| Formula | Symmetry | System | Method | Result | lab value |
|---|---|---|---|---|---|
| H3SI | R3m | - | r2SCAN+D4 | density 3.01 g/cm^3 | - |
| CuBr | Cmcm, no. 63 | - | r2SCAN+D4 | density 5.61 g/cm^3; energy relative to competing phases 109 meV per atom | CuBr (γ, F-43m): density = 5.132 g/cm³ (289 K, pycnometry) |
| Ta3WMoC4 | R3m, no. 160 | spin-paired calculation | r2SCAN | density 13.91 g/cm^3; energy of cohesion 8.01 eV atom⁻¹; DOS at E_F 0.224 per eV per atom | - |
| Tl2CuNiCl6 | P4/mmm, no. 123 | - | r2SCAN | density 5.52 g/cm^3; energy relative to competing phases 43 meV per atom; energy of cohesion 3.04 eV atom⁻¹; DOS at E_F 0.16 per eV per atom | - |
| Y3SnN | Pm-3m, no. 221 | - | r2SCAN | density 6.03 g/cm^3; energy relative to competing phases 44 meV per atom; energy of cohesion 5.28 eV atom⁻¹; DOS at E_F 0.54 per eV per atom | - |
| FeCoSi | Pnma, no. 62 | spin-paired calculation | r2SCAN | density 7.67 g/cm^3; energy of cohesion 4.80 eV atom⁻¹; DOS at E_F 0.748 per eV per atom | - |
| Er2CoPa4O14 | C2/m, no. 12 | - | r2SCAN+U | density 9.76 g/cm^3 | - |
| Yb2InBr5 | I4/mcm, no. 140 | - | r2SCAN+rVV10 | density 6.31 g/cm^3; energy relative to competing phases 64 meV per atom; energy of cohesion 3.61 eV atom⁻¹ | - |
| CsMg4SnSb2 | P4/mmm, no. 123 | - | r2SCAN | density 3.84 g/cm^3; energy relative to competing phases 56 meV per atom; energy of cohesion 2.47 eV atom⁻¹; DOS at E_F 0.38 per eV per atom | - |
| GeNb2O7 | C2/c, no. 15 | - | r2SCAN | density 5.56 g/cm^3; energy relative to competing phases 48 meV per atom; energy of cohesion 6.18 eV atom⁻¹ | - |
| perovskite-type HoRh3B | - | - | PBE | density 10.94 g/cm^3; energy relative to competing phases -52 meV per atom; DOS at E_F 0.79 per eV per atom | - |
| CaMgPt2 | P4/mmm | - | r2SCAN | density 10.45 g/cm^3; energy relative to competing phases 144 meV per atom; energy of cohesion 4.60 eV atom⁻¹; DOS at E_F 0.23 per eV per atom | - |
| LiZnBO3 | C2/c, no. 15 | - | r2SCAN | density 3.74 g/cm^3; energy relative to competing phases -3 meV per atom; energy of cohesion 5.22 eV atom⁻¹ | - |
| FeInO2(OH)2 | Cc, no. 9 | - | r2SCAN | density 5.34 g/cm^3; energy relative to competing phases 40 meV per atom; energy of cohesion 4.37 eV atom⁻¹ | - |
| NaBeCrF5 | C2/c | - | r2SCAN+U | density 3.08 g/cm^3; energy relative to competing phases 19 meV per atom | - |
| ScBeGe | I41md | - | r2SCAN | density 4.48 g/cm^3; energy relative to competing phases 25 meV per atom; energy of cohesion 4.53 eV atom⁻¹; DOS at E_F 0.37 per eV per atom | - |
| ZnGaSbTe | R3m | - | r2SCAN+rVV10 | density 5.63 g/cm^3; energy relative to competing phases 25 meV per atom; energy of cohesion 2.85 eV atom⁻¹ | - |
| UPdAs | P63/mmc, no. 194 | - | r2SCAN | density 11.12 g/cm^3; energy relative to competing phases 5 meV per atom; energy of cohesion 5.05 eV atom⁻¹; DOS at E_F 0.50 per eV per atom | - |
| K3Bi4As3 | P-3 | - | PBE | density 4.46 g/cm^3; energy relative to competing phases 98 meV per atom; energy of cohesion 2.38 eV atom⁻¹ | - |
| FeO(OH) | P1 | - | r2SCAN | density 4.04 g/cm^3; energy of cohesion 4.54 eV atom⁻¹ | FeO(OH) (goethite, Pnma): density = 4.28 g/cm³ (specific gravity) |
| Zr3Rh4Cd2 | I4/mmm, no. 139 | - | r2SCAN+rVV10 | density 9.56 g/cm^3; energy relative to competing phases 29 meV per atom; energy of cohesion 5.54 eV atom⁻¹; DOS at E_F 0.53 per eV per atom | - |
| KFe3VO7 | P3, no. 143 | - | r2SCAN | density 3.87 g/cm^3; energy of cohesion 5.26 eV atom⁻¹; DOS at E_F 0.252 per eV per atom | - |
| OsB | P-6m2, no. 187 | - | PBE | density 15.98 g/cm^3; energy relative to competing phases -25 meV per atom; energy of cohesion 7.56 eV atom⁻¹; DOS at E_F 0.28 per eV per atom | - |
| Li3FeP2 | Pn-3m, no. 224 | - | PBE | density 2.60 g/cm^3; energy relative to competing phases 231 meV per atom; energy of cohesion 3.24 eV atom⁻¹ | - |